First-principles data

Formula, Space group, Theory, Result
tetragonal VGe2, I4/mmm, HSE12s+SOC, cell volume V (Z = 2) 84.98 Å³
orthorhombic Ba2Ge2Te5, Pna2_1, HSE06 hybrid DFT, cell volume V (36 atoms) 1264 Å³
monoclinic InSe, C2/m, optB88-vdW, cell volume V (24 atoms) 724.5 Å³; volume per atom 30.19 Å³
cubic NiSi2, Fm-3m, r2SCAN meta-GGA, cell volume V (12 atoms) 156.0 Å³
monoclinic HB3O5, P2_1/c, r2SCAN meta-GGA, cell volume V 411.1 Å³; number of atoms in the cell 36
rhombohedral PbSiGe2, R3m, DFT (PBEsol), cell volume V (hexagonal axes) 312.5 Å³; number of formula units Z 3
monoclinic AuGeTaO5, C2/c, DFT (PBEsol), cell volume V 446.5 Å³; number of atoms in the cell 32; volume per atom 13.95 Å³
rhombohedral ordered Cd0.5Zn0.5Se, R3m, AM05, "cell volume V (hexagonal axes, 24 atoms) 612.9 Å³"
CsRbAu2SSe, Pm, HSE06 hybrid DFT, cell volume V (6 atoms) 232.3 Å³
rhombohedral SnCdS2, R3m, PET-OMat-S+D3(BJ) (machine-learned potential), "cell volume V (hexagonal axes, 12 atoms) 328.4 Å³"
trigonal Ti2ScN3, P-3m1, r2SCAN meta-GGA, cell volume V (Z = 1) 60.11 Å³
Cr2CoNi, Pmmm, r2SCAN meta-GGA, cell volume V 45.80 Å³; number of formula units Z 1
orthorhombic Pd2Co3Ge2Si3, Cmmm, SevenNet-l3i5 (machine-learned potential), cell volume V 278.7 Å³; number of atoms in the cell 20
monoclinic SnRb2Te3, C2/m, r2SCAN meta-GGA, cell volume V (Z = 4) 1095 Å³; volume per atom 45.61 Å³
hexagonal CdTe, P6_3/mmc, PET-OMat-S (machine-learned potential), cell volume V 117.1 Å³; number of atoms in the cell 4; volume per atom 29.28 Å³
orthorhombic Sn4Pt, Ccce, DFT-LDA, cell volume V (20 atoms) 456.1 Å³